{"compound": "BeHgS2", "space_group": "Pmc21", "method": "optPBE-vdW", "conventional cell volume (8 atoms) [Å³]": 160.3}